Simulation summary

SnHgK2Se4 (space group No. 121) was studied in r²SCAN+rVV10, where its unit-cell volume equals 448.5 Å³ and its number of atoms in the cell equals 16.